DFT results

hexagonal Ni3Zr2Si [#194] was studied in r²SCAN, where its density of states at the Fermi energy equals 0.77 per eV per atom.
tavorite-type lithium iron sulfate fluoride was studied in r2SCAN+U and HSE06, where its highest polar LO phonon frequency equals 1252 cm⁻¹.
Within r2SCAN with HSE06 band edges, the point defect N_O in monoclinic Ga6Sr5O14 [#14] (site 4e at 0.34 0.24 0.64) is found to have a 0–0 transition energy for hole capture starting from charge state -1 of 2.58 eV, a reorganization energy for hole capture by the q = -1 defect of 1.07 eV, a mean phonon energy of the q → q + 1 hole-capture transition with q = -1 of 45 meV, a lower limit of the Huang-Rhys parameter for hole capture at q = -1 of 23.5, a classical barrier ΔEb for non-radiative hole capture in the -1 charge state of 0.53 eV and a peak emission energy Eem for hole capture at charge -1 (if radiative) of 1.51 eV.
Within r2SCAN+U, orthorhombic GaTbO3 [#62] is found to have a V/N of 11 A^3/atom.